DFT results

formula  symmetry  system  theory  remark  result  experiment
amorphous As14Te27Se59 (at.%)  -  -  r²SCAN+rVV10  a learned potential made the glass  static dielectric constant 18.9  -
orthorhombic cobalt monosilicide  Pnma, no. 62  -0.5% uniaxial strain parallel to [010]  SevenNet-0 (machine-learned potential)  -  strain energy per atom 0.083 meV per atom; uniaxial stress (tension positive) -0.471 GPa  -
La5Ir2In2  Cmce  -  r2SCAN  -  average net Bader charge per La atom 1.23 e; average net Bader charge per Ir atom -1.84 e; average net Bader charge per In atom -1.22 e  -
monoclinic Na4CaGe2Se6  C2, no. 5  -  r²SCAN+rVV10  -  formation energy -1.2 eV/atom  -
CaMgMnF6  P-31c  (10-11) surface, ending in F (out of MgF) over F, Mn and MgF, from the bulk band edges  HSE06  -  E_vac − E_CBM 1.6 eV  -
Ba3V2O8  R-3m  Hf substituting for V, 1 in 4  HSE06  -  calculated widest DOS gap near the Fermi level E_F 3.606 eV; calculated energy gap between occupied and unoccupied states 1.558 eV; M_tot per cell 1 μB; maximum local spin moment 0.432 μB  undoped Ba3V2O8 (rhombohedral, R-3m): optical gap = 4.0 eV (fundamental absorption boundary, optical absorption)
hexagonal ordered W0.25Mo0.75Se2  P-6m2, no. 187  absolute temperature 300 K  r²SCAN+rVV10  -  lattice thermal conductivity κ_L in the a direction 50 W/(m·K); κ_L,b 50 W/(m·K); κ_L along c 1.5 W/(m·K)  -
tetragonal ordered SrSe0.75S0.25  P4/mmm, no. 123  -  r²SCAN+rVV10 and r²SCAN  -  Fröhlich coupling constant α for holes 2.20; E_bind of the hole polaron 63 meV; hole effective mass including the polaron correction 1.1 m_0; average ħω_LO 28 meV  -
rhombohedral La-Pd-Cu compound La3Pd7Cu2  R-3m, no. 166  -  r2SCAN  -  imaginary dielectric function ε_2 (interband only) at 0.5 eV 72; imaginary dielectric function ε_2 (interband only) at 0.75 eV 46; imaginary dielectric function ε_2 (interband only) at 1 eV 31; imaginary dielectric function ε_2 (interband only) at 1.25 eV 31; imaginary dielectric function ε_2 (interband only) at 1.5 eV 30; imaginary dielectric function ε_2 (interband only) at 2 eV 22  -
monoclinic Ni-Sn compound Ni5Sn3  C2/c, no. 15  -  r2SCAN  -  density of states at the Fermi level with spin-orbit coupling 0.61 per eV per atom  -
monoclinic hafnia  -  W_Hf-Sc_Hf  HSE06  -  association energy for Sc_Hf^{×} + W_Hf^{••} -> (Sc_Hf–W_Hf)^{••} (positive if bound) 0.17 eV; association energy for Sc_Hf′ + W_Hf^{••} -> (Sc_Hf–W_Hf)^{•} (positive if bound) 0.57 eV; association energy for Sc_Hf′ + W_Hf^{•} -> (Sc_Hf–W_Hf)^{×} (positive if bound) 0.32 eV; association energy for Sc_Hf′ + W_Hf^{×} -> (Sc_Hf–W_Hf)′ (positive if bound) 0.07 eV; association energy for Sc_Hf′ + W_Hf′ -> (Sc_Hf–W_Hf)′′ (positive if bound) -0.13 eV  -
face-centered cubic Al (111) on a rhombohedral MgTiO3 (01-12) substrate, coincidence cell 3  -  -  r²SCAN+rVV10 with HSE06 band edges  this method failed a lab check: a barrier's change between two metals on one substrate  electron barrier height 0.904 eV; hole barrier height 4.36 eV  -
CuHg3Be3AlTe8  P-4  -  r²SCAN+rVV10  -  volume 28 Å³/atom  -
orthorhombic Na2AuAs (sodium gold arsenide)  Cmcm, no. 63  -  r2SCAN  -  n(Au 5d) per atom summed over filled states 9.7; occupied Au 5d band centre relative to the VBM -4.19 eV; n(As 4s) per atom summed over filled states 1.7; occupied As 4s band centre relative to the VBM -10.30 eV; n(As 4p) per atom summed over filled states 4.4; occupied As 4p band centre relative to the VBM -1.97 eV  -
tetragonal Na8BeAl4Si7O24Cl2  P-4, no. 81  -  r2SCAN  -  net magnetic moment μ 0.0 μ_B/atom  -
Y2RhCuGa4  Amm2  -  r2SCAN  -  formation energy -0.7 eV/atom  -